First-principles data

SnCdSe2 [P4/mmm] was studied in PET-OMAD-S (machine-learned potential), where its volume of the conventional unit cell (4 atoms) equals 96.53 Å³.